DFT results

SnNi2Mg2 (Immm, orthorhombic) by hybrid DFT (HSE06) → computed band gap 0.00 eV
IrRuNb2O8 (Imm2, orthorhombic), +1.5% biaxial strain parallel to (001) by DFT-PBEsol → computed band gap 0.00 eV